Calculated properties

Crystal & Symmetry & Case & Functional & Remark & Result \\
\hline
LiY$_{3}$Si$_{2}$O$_{8}$F$_{2}$ & C2/c, #15 & hole carriers & r2SCAN + SOC & The holes are so heavy that they may hop rather than move in bands, which the calculation assumes & Seebeck coefficient at 900 K and a carrier concentration of 1e+18 cm⁻³ 817 uV/K; Seebeck coefficient at 900 K and a carrier concentration of 1e+19 cm⁻³ 618 uV/K; Seebeck coefficient at 900 K and a carrier concentration of 1e+20 cm⁻³ 420 uV/K; Seebeck coefficient at 900 K and a carrier concentration of 1e+21 cm⁻³ 224 uV/K \\
GaAlN$_{2}$ & Pmc2$_{1}$, #26 & hole carriers & HSE06 + SOC & - & Seebeck coefficient at 900 K and a carrier concentration of 1e+18 cm⁻³ 794 uV/K; Seebeck coefficient at 900 K and a carrier concentration of 1e+19 cm⁻³ 596 uV/K; Seebeck coefficient at 900 K and a carrier concentration of 1e+20 cm⁻³ 399 uV/K; Seebeck coefficient at 900 K and a carrier concentration of 1e+21 cm⁻³ 210 uV/K \\
MgHgCd$_{2}$S$_{4}$ & I$\bar{4}$2m, #121 & hole carriers & HSE06 + SOC & - & Seebeck coefficient at 900 K and a carrier concentration of 1e+18 cm⁻³ 756 uV/K; Seebeck coefficient at 900 K and a carrier concentration of 1e+19 cm⁻³ 558 uV/K; Seebeck coefficient at 900 K and a carrier concentration of 1e+20 cm⁻³ 361 uV/K; Seebeck coefficient at 900 K and a carrier concentration of 1e+21 cm⁻³ 175 uV/K \\
Ba$_{2}$SrIn$_{2}$As$_{4}$ & C2/m, #12 & conduction-band electrons & HSE06 + SOC & - & Seebeck coefficient at 900 K and a carrier concentration of 1e+18 cm⁻³ -359 uV/K; Seebeck coefficient at 900 K and a carrier concentration of 1e+19 cm⁻³ -398 uV/K; Seebeck coefficient at 900 K and a carrier concentration of 1e+20 cm⁻³ -216 uV/K; Seebeck coefficient at 900 K and a carrier concentration of 1e+21 cm⁻³ -48 uV/K \\
AgGaSeS & Cc & holes & HSE06 + SOC & - & Seebeck coefficient at 900 K and a carrier concentration of 1e+18 cm⁻³ 710 uV/K; Seebeck coefficient at 900 K and a carrier concentration of 1e+19 cm⁻³ 512 uV/K; Seebeck coefficient at 900 K and a carrier concentration of 1e+20 cm⁻³ 322 uV/K; Seebeck coefficient at 900 K and a carrier concentration of 1e+21 cm⁻³ 160 uV/K \\
Ag$_{3}$PSe$_{4}$ & Pmn2$_{1}$, #31 & hole carriers & HSE06 + SOC & - & Seebeck coefficient at 900 K and a carrier concentration of 1e+18 cm⁻³ 732 uV/K; Seebeck coefficient at 900 K and a carrier concentration of 1e+19 cm⁻³ 535 uV/K; Seebeck coefficient at 900 K and a carrier concentration of 1e+20 cm⁻³ 338 uV/K; Seebeck coefficient at 900 K and a carrier concentration of 1e+21 cm⁻³ 144 uV/K \\
C$_{20}$H$_{26}$O$_{16}$Zn$_{2}$ & P$\bar{1}$, #2 & hole carriers & r2SCAN + SOC & The holes are so heavy that they may hop rather than move in bands, which the calculation assumes & Seebeck coefficient at 900 K and a carrier concentration of 1e+18 cm⁻³ 729 uV/K; Seebeck coefficient at 900 K and a carrier concentration of 1e+19 cm⁻³ 531 uV/K; Seebeck coefficient at 900 K and a carrier concentration of 1e+20 cm⁻³ 331 uV/K; Seebeck coefficient at 900 K and a carrier concentration of 1e+21 cm⁻³ 115 uV/K \\
HfGeTe & P4/nmm, #129 & hole carriers & HSE06 + SOC & - & Seebeck coefficient at 900 K and a carrier concentration of 1e+21 cm⁻³ 9 uV/K \\